First-principles data

Calculations on orthorhombic ErCl3 (erbium chloride) in Pnnm with r²SCAN+rVV10 (remark: 4f levels left out) yield a calculated band gap of 5.27 eV.

With DFT-HSE06, we obtain for Ga3AlAs3Sb in R3m a calculated band gap of 0.68 eV.